First-principles data

1. As2O3 in P21: DFT (r2SCAN) (remark: signs depend on the cell's orientation) NLO coefficient d22 -0.81 pm/V, NLO coefficient d14 -0.30 pm/V, NLO coefficient d23 0.13 pm/V, NLO coefficient d16 -0.08 pm/V